First-principles data

CsH3Na2(100) surface (space group Immm, #71), film 8.2 angstroms in thickness by TPSS -> surface ionization energy 4.10 eV
Pb3SSeTe(110) surface (space group C2/m, #12), film 12.4 angstroms in thickness by r2SCAN+rVV10 -> surface ionization energy 4.80 eV
ordered Rb0.5Li0.5F(001) surface (space group C2/c, #15), terminated by Rb over F, from the bulk band edges by r2SCAN meta-GGA -> surface ionization energy 6.92 eV
Mg3HgS4 (space group Pmn21), (110) surface, ending in HgS over MgS, from the bulk band edges by HSE06 hybrid DFT -> surface ionization energy 6.99 eV
Ga4NbO8(10-1) surface (space group C2/m, #12), terminated by O over Ga, O and Ga, from the bulk band edges by r2SCAN meta-GGA -> surface ionization energy 4.30 eV
Ge4Te3Se (space group P2/c), (010) surface, ending in Te over Se, from the bulk band edges by HSE06 hybrid DFT -> surface ionization energy 4.58 eV
AsLiRb2(010) surface (space group Cmcm, #63), film 8.2 angstroms in thickness by DFT (PBEsol) -> surface ionization energy 1.53 eV
HfTiSe4 (space group Imma), (110) surface, 12.9 Å film by GAM -> surface ionization energy 5.23 eV
Ni5O6 (space group C2/m), (10-1) surface, ending in Ni5O6 over Ni5O6, from the bulk band edges by HSE06 hybrid DFT -> surface ionization energy 6.04 eV
ZnIn4P4S (space group R3m), (11-20) surface by r2SCAN meta-GGA -> surface ionization energy 5.42 eV
ordered Mg0.8Zn0.2O(101) surface (space group C2/m, #12), terminated by Mg4ZnO5 over Mg4ZnO5, from the bulk band edges by HSE06 hybrid DFT -> surface ionization energy 5.97 eV
phase II CsNO3(10-10) surface, terminated by O over O, O and 2 N, from the bulk band edges by HSE06 hybrid DFT -> surface ionization energy 7.36 eV
GaSF (space group Pnnm), sheet, 4 layers by HSE06+D3 -> surface ionization energy 9.41 eV
O2Si(010) surface (space group Cc, #9), terminated by O over Si, from the bulk band edges by HSE06 hybrid DFT -> surface ionization energy 10.41 eV [observed: O2Si (amorphous): surface ionisation energy 9.4 eV]
AlBaHSn(11-20) surface (space group P3m1, #156), film 11.4 angstroms in thickness by HSE06 hybrid DFT -> surface ionization energy 4.02 eV
Bi2ClO4Tm(001) surface (space group P4/mmm, #123), terminated by a half layer of Cl over Bi, from the bulk band edges by HSE06 hybrid DFT (remark: 4f levels left out) -> surface ionization energy 7.32 eV
O3PbTi(110) surface (space group P2/c, #13), terminated by O over PbTi, from the bulk band edges by HSE06 hybrid DFT -> surface ionization energy 6.78 eV [observed: O3PbTi (P4mm): surface ionisation energy 6.9 eV (valence band maximum relative to vacuum)]
Ba2Ga2O7Si(100) surface (space group P2_1, #4), terminated by a half layer of Ba over O, from the bulk band edges by r2SCAN meta-GGA -> surface ionization energy 2.89 eV
takedaite (B2Ca3O6), (10-11)-oriented surface, terminated by O over CaBO, from the bulk band edges by r2SCAN meta-GGA -> surface ionization energy 4.04 eV
β-Mg2Si(111) surface by r2SCAN+rVV10 -> surface ionization energy 3.39 eV
MgSeO3·2H2O(011) surface (space group P2_1/c, #14), terminated by OH (out of O2H) over 2 H, O (out of O2H) and O, from the bulk band edges by r2SCAN meta-GGA -> surface ionization energy 6.56 eV
MgB2O4 (space group C2/c), (110) surface, ending in O over B, from the bulk band edges by HSE06 hybrid DFT -> surface ionization energy 8.69 eV
AgHS (space group Aem2, #39), 2D sheet, 2 ML by r2SCAN+rVV10 -> surface ionization energy 5.46 eV
Ba4InIrO8(010) surface (space group Cmmm, #65), terminated by O over Ba2O, from the bulk band edges by HSE06 hybrid DFT -> surface ionization energy 3.49 eV
FO7Ta3(010) surface (space group Cmmm, #65), film 16.0 angstroms in thickness by r2SCAN meta-GGA -> surface ionization energy 5.83 eV
As2O8Sr3(0001) surface (space group R-3m, #166) by r2SCAN meta-GGA -> surface ionization energy 4.89 eV
AgAs2F12(001) surface (space group P-1, #2), terminated by F over F and AsF, from the bulk band edges by r2SCAN+rVV10 (remark: The electron affinity lies outside the usual range, so it may be wrong) -> surface ionization energy 10.38 eV
Ba5O10Ru2(0001) surface (space group P6_3/mmc, #194), terminated by a half layer of O over Ba, from the bulk band edges by r2SCAN meta-GGA -> surface ionization energy 2.79 eV
GaGdIn6Se20(20-1) surface (space group P2_1, #4) by r2SCAN meta-GGA -> surface ionization energy 5.64 eV
InGa4As3Sb2 (space group R3m), (11-20) surface, 4.2 Å film by HSE06 hybrid DFT -> surface ionization energy 5.45 eV
AgAlCd2O4(101) surface (space group I-42m, #121), terminated by a half layer of Ag over O, from the bulk band edges by HSE06 hybrid DFT -> surface ionization energy 6.59 eV
Bi3AsS6 (space group P21/m), (10-2) surface, ending in S over S and BiAsS2, from the bulk band edges by r2SCAN+rVV10 -> surface ionization energy 5.76 eV